DFT-r2SCAN gives recoil-free γ-ray resonance absorption by osmium-189 in Ce<sub>6</sub>Os<sub>2</sub>Pb (space group C2/m, #12) an isomer shift against a source of ¹⁸⁹Ir (Os) of -1.84 mm/s.

DFT-r2SCAN predicts that Na<sub>2</sub>CaCeF<sub>8</sub> (space group I-4m2, #119) has a nearest neighbours (Ce–F) of 2.27 Å, a nearest neighbours (Ca–F) of 2.35 Å and a nearest neighbours (Na–F) of 2.40 Å.

HSE06+D3 gives AlAsSiSe (space group P3m1, #156) (uniaxial [11-20] strain of +1%) a volume of 24 Å³/atom.

OFR2 predicts that InPSTe<sub>2</sub> (space group Imm2, #44) (at 2 GPa) has a density of states within about 0.2 eV of the Fermi level of 0.401 states/eV per atom.